According to PET-MAD-S 1.6 (machine-learned potential), ZnSnPBi (space group Cc, #9) has a unit cell volume (Z = 4) of 447.1 Å³. At the MACE-MPA-0 (machine-learned potential) level, Mg<sub>2</sub>CdZn<sub>2</sub>O<sub>5</sub> (space group Imm2, #44) shows a unit cell volume of 262.9 Å³ and a number of formula units Z of 2. At the r²SCAN+rVV10 level, SnPtS4 (space group P3m1) shows a unit cell volume (6 atoms) of 127.0 Å³. At the r²SCAN level, La3ZrIn12 (space group P4/mmm) shows a unit cell volume (Z = 1) of 413.9 Å³.